First-principles data

When monoclinic zinc beryllium selenide (ZnBeSe2) (Cm) is calculated with r²SCAN, the lattice vibrational entropy at 50 K is 11.6 J/(mol K), the lattice vibrational entropy at 100 K is 37.2 J/(mol K), the lattice vibrational entropy at 200 K is 82.0 J/(mol K), the lattice vibrational entropy at 298 K is 115.2 J/(mol K), the lattice vibrational entropy at 600 K is 180.0 J/(mol K) and the lattice vibrational entropy at 1000 K is 230.0 J/(mol K).
When AlSe (P63/mmc) is calculated with r2SCAN+rVV10, the lattice vibrational entropy at 50 K is 7.8 J/(mol K), the lattice vibrational entropy at 100 K is 21.0 J/(mol K), the lattice vibrational entropy at 200 K is 43.8 J/(mol K), the lattice vibrational entropy at 298 K is 60.8 J/(mol K), the lattice vibrational entropy at 600 K is 93.6 J/(mol K) and the lattice vibrational entropy at 1000 K is 118.6 J/(mol K).
When Mn2SiS4 olivine is calculated with r²SCAN, the lattice vibrational entropy at 50 K is 16.1 J/(mol K), the lattice vibrational entropy at 100 K is 57.4 J/(mol K), the lattice vibrational entropy at 200 K is 135.1 J/(mol K), the lattice vibrational entropy at 298 K is 193.2 J/(mol K), the lattice vibrational entropy at 600 K is 306.6 J/(mol K) and the lattice vibrational entropy at 1000 K is 394.1 J/(mol K).
When trigonal barium metaantimonate (BaSb2O6) (P-31m) is calculated with r²SCAN, the lattice vibrational entropy at 50 K is 18.9 J/(mol K), the lattice vibrational entropy at 100 K is 54.9 J/(mol K), the lattice vibrational entropy at 200 K is 124.2 J/(mol K), the lattice vibrational entropy at 298 K is 184.5 J/(mol K), the lattice vibrational entropy at 600 K is 317.7 J/(mol K) and the lattice vibrational entropy at 1000 K is 425.7 J/(mol K).
We ran r2SCAN+U on rhombohedral bismuth nickel iron oxide (BiNi2FeO6) (R3) and found that its lattice vibrational entropy at 50 K is 9 J/(mol K), its lattice vibrational entropy at 100 K is 39 J/(mol K), its lattice vibrational entropy at 200 K is 118 J/(mol K), its lattice vibrational entropy at 298 K is 188 J/(mol K), its lattice vibrational entropy at 600 K is 341 J/(mol K) and its lattice vibrational entropy at 1000 K is 463 J/(mol K).
We ran r2SCAN+U on tetragonal cesium vanadium oxide (Cs2V4O9) (P4_2/m) and found that its lattice vibrational entropy at 50 K is 50 J/(mol K), its lattice vibrational entropy at 100 K is 123 J/(mol K), its lattice vibrational entropy at 200 K is 252 J/(mol K), its lattice vibrational entropy at 298 K is 354 J/(mol K), its lattice vibrational entropy at 600 K is 574 J/(mol K) and its lattice vibrational entropy at 1000 K is 754 J/(mol K).
When rhombohedral lithium erbium selenide (LiErSe2) (R-3m) is calculated with r²SCAN, the lattice vibrational entropy at 50 K is 17.2 J/(mol K), the lattice vibrational entropy at 100 K is 54.4 J/(mol K), the lattice vibrational entropy at 200 K is 111.6 J/(mol K), the lattice vibrational entropy at 298 K is 148.8 J/(mol K), the lattice vibrational entropy at 600 K is 217.2 J/(mol K) and the lattice vibrational entropy at 1000 K is 267.6 J/(mol K).
When MnP2O7 (P-1) is calculated with r2SCAN+U, the lattice vibrational entropy at 50 K is 6 J/(mol K), the lattice vibrational entropy at 100 K is 27 J/(mol K), the lattice vibrational entropy at 200 K is 81 J/(mol K), the lattice vibrational entropy at 298 K is 134 J/(mol K), the lattice vibrational entropy at 600 K is 263 J/(mol K) and the lattice vibrational entropy at 1000 K is 377 J/(mol K).
We ran r²SCAN on orthorhombic K2Al2Si3O10 (Fdd2) and found that its lattice vibrational entropy at 50 K is 37 J/(mol K), its lattice vibrational entropy at 100 K is 102 J/(mol K), its lattice vibrational entropy at 200 K is 219 J/(mol K), its lattice vibrational entropy at 298 K is 318 J/(mol K), its lattice vibrational entropy at 600 K is 546 J/(mol K) and its lattice vibrational entropy at 1000 K is 743 J/(mol K).
We ran r²SCAN on tetragonal HfGeS (P4/nmm) and found that its lattice vibrational entropy at 50 K is 6.3 J/(mol K), its lattice vibrational entropy at 100 K is 25.5 J/(mol K), its lattice vibrational entropy at 200 K is 62.1 J/(mol K), its lattice vibrational entropy at 298 K is 88.5 J/(mol K), its lattice vibrational entropy at 600 K is 138.6 J/(mol K) and its lattice vibrational entropy at 1000 K is 176.4 J/(mol K).
We ran r2SCAN+rVV10 on tetragonal cesium gold oxide (CsAuO) (I4/mmm) and found that its lattice vibrational entropy at 50 K is 27.3 J/(mol K), its lattice vibrational entropy at 100 K is 57.3 J/(mol K), its lattice vibrational entropy at 200 K is 95.4 J/(mol K), its lattice vibrational entropy at 298 K is 120.9 J/(mol K), its lattice vibrational entropy at 600 K is 169.8 J/(mol K) and its lattice vibrational entropy at 1000 K is 207.3 J/(mol K).
We ran r2SCAN+rVV10 on Ba2ZrTe2S2 (I4/mmm) and found that its lattice vibrational entropy at 50 K is 50.4 J/(mol K), its lattice vibrational entropy at 100 K is 125.3 J/(mol K), its lattice vibrational entropy at 200 K is 226.8 J/(mol K), its lattice vibrational entropy at 298 K is 292.6 J/(mol K), its lattice vibrational entropy at 600 K is 411.6 J/(mol K) and its lattice vibrational entropy at 1000 K is 499.8 J/(mol K).
We ran r²SCAN on monoclinic calcium aluminum phosphide (Ca3Al2P4) (C2/c) and found that its lattice vibrational entropy at 50 K is 14.4 J/(mol K), its lattice vibrational entropy at 100 K is 61.2 J/(mol K), its lattice vibrational entropy at 200 K is 159.3 J/(mol K), its lattice vibrational entropy at 298 K is 234.0 J/(mol K), its lattice vibrational entropy at 600 K is 381.6 J/(mol K) and its lattice vibrational entropy at 1000 K is 493.2 J/(mol K).
When β-platinum(IV) oxide (PtO2) is calculated with r²SCAN, the lattice vibrational entropy at 50 K is 2.1 J/(mol K), the lattice vibrational entropy at 100 K is 10.2 J/(mol K), the lattice vibrational entropy at 200 K is 29.7 J/(mol K), the lattice vibrational entropy at 298 K is 48.0 J/(mol K), the lattice vibrational entropy at 600 K is 90.6 J/(mol K) and the lattice vibrational entropy at 1000 K is 126.3 J/(mol K).
When K4Be3O5 (C2/c) is calculated with r²SCAN, the lattice vibrational entropy at 50 K is 26 J/(mol K), the lattice vibrational entropy at 100 K is 84 J/(mol K), the lattice vibrational entropy at 200 K is 187 J/(mol K), the lattice vibrational entropy at 298 K is 266 J/(mol K), the lattice vibrational entropy at 600 K is 439 J/(mol K) and the lattice vibrational entropy at 1000 K is 582 J/(mol K).
We ran r2SCAN+U on triclinic iron oxide (Fe14O15) (P-1) and found that its lattice vibrational entropy at 50 K is 23 J/(mol K), its lattice vibrational entropy at 100 K is 128 J/(mol K), its lattice vibrational entropy at 200 K is 386 J/(mol K), its lattice vibrational entropy at 298 K is 606 J/(mol K), its lattice vibrational entropy at 600 K is 1061 J/(mol K) and its lattice vibrational entropy at 1000 K is 1421 J/(mol K).
We ran r²SCAN on alpha-MgH2 (P42/mnm) and found that its lattice vibrational entropy at 50 K is 0.9 J/(mol K), its lattice vibrational entropy at 100 K is 6.0 J/(mol K), its lattice vibrational entropy at 200 K is 18.6 J/(mol K), its lattice vibrational entropy at 298 K is 30.0 J/(mol K), its lattice vibrational entropy at 600 K is 61.5 J/(mol K) and its lattice vibrational entropy at 1000 K is 92.7 J/(mol K). Experiment gives MgH2 (P42/mnm) a standard entropy of 31.09 J/(mol K) (298.15 K).
When tetragonal strontium manganese oxide (Sr5Mn5O13) (P4/m) is calculated with r2SCAN+U, the lattice vibrational entropy at 50 K is 25 J/(mol K), the lattice vibrational entropy at 100 K is 113 J/(mol K), the lattice vibrational entropy at 200 K is 315 J/(mol K), the lattice vibrational entropy at 298 K is 485 J/(mol K), the lattice vibrational entropy at 600 K is 842 J/(mol K) and the lattice vibrational entropy at 1000 K is 1125 J/(mol K).
When LiMnPO4 (Pnma) is calculated with r2SCAN+U, the lattice vibrational entropy at 50 K is 5.6 J/(mol K), the lattice vibrational entropy at 100 K is 26.6 J/(mol K), the lattice vibrational entropy at 200 K is 77.0 J/(mol K), the lattice vibrational entropy at 298 K is 119.7 J/(mol K), the lattice vibrational entropy at 600 K is 217.0 J/(mol K) and the lattice vibrational entropy at 1000 K is 299.6 J/(mol K).
We ran r²SCAN on trigonal barium ruthenium oxide (BaRu2O6) (P-31m) and found that its lattice vibrational entropy at 50 K is 19.8 J/(mol K), its lattice vibrational entropy at 100 K is 55.8 J/(mol K), its lattice vibrational entropy at 200 K is 126.9 J/(mol K), its lattice vibrational entropy at 298 K is 188.1 J/(mol K), its lattice vibrational entropy at 600 K is 323.1 J/(mol K) and its lattice vibrational entropy at 1000 K is 432.9 J/(mol K).
We ran r²SCAN on FeB-type lanthanum monosilicide (LaSi) and found that its lattice vibrational entropy at 50 K is 7.4 J/(mol K), its lattice vibrational entropy at 100 K is 23.6 J/(mol K), its lattice vibrational entropy at 200 K is 50.2 J/(mol K), its lattice vibrational entropy at 298 K is 68.4 J/(mol K), its lattice vibrational entropy at 600 K is 102.0 J/(mol K) and its lattice vibrational entropy at 1000 K is 127.2 J/(mol K).
When tetragonal barium silver scandium oxide (Ba2AgScO4) (P4/mmm) is calculated with r²SCAN, the lattice vibrational entropy at 50 K is 27.2 J/(mol K), the lattice vibrational entropy at 100 K is 80.0 J/(mol K), the lattice vibrational entropy at 200 K is 167.2 J/(mol K), the lattice vibrational entropy at 298 K is 231.2 J/(mol K), the lattice vibrational entropy at 600 K is 359.2 J/(mol K) and the lattice vibrational entropy at 1000 K is 458.4 J/(mol K).
When triclinic tetratitanium heptaoxide (Ti4O7) (P1) is calculated with r2SCAN+U, the lattice vibrational entropy at 50 K is 6 J/(mol K), the lattice vibrational entropy at 100 K is 30 J/(mol K), the lattice vibrational entropy at 200 K is 106 J/(mol K), the lattice vibrational entropy at 298 K is 178 J/(mol K), the lattice vibrational entropy at 600 K is 342 J/(mol K) and the lattice vibrational entropy at 1000 K is 475 J/(mol K). As measured, Ti4O7 (P-1) has a standard entropy of 47.5 cal/(mol K) (298.15 K, emf).
We ran r²SCAN on orthorhombic scandium sulfide (Sc4S3) (Cmmm) and found that its lattice vibrational entropy at 50 K is 9.8 J/(mol K), its lattice vibrational entropy at 100 K is 44.8 J/(mol K), its lattice vibrational entropy at 200 K is 121.1 J/(mol K), its lattice vibrational entropy at 298 K is 179.2 J/(mol K), its lattice vibrational entropy at 600 K is 294.0 J/(mol K) and its lattice vibrational entropy at 1000 K is 381.5 J/(mol K).